Formula  Method  r²SCAN work of adhesion W_ad with MgO(001) [J/m2]  γ_int with MgO(001) (r²SCAN) [J/m2]  W_adh/(2γ_film) on MgO(001) calculated with r²SCAN
alpha-dicobalt silicide  DFT (r2SCAN)  0.49  2.82  0.11